Calculated properties

Formula; Space group; Functional; Result
TlAcW2O8; I-4; r2SCAN; cell volume (Z = 2) 388.1 Å³
In2B6N5P3; P3m1, No. 156; r2SCAN; cell volume (16 atoms) 167.3 Å³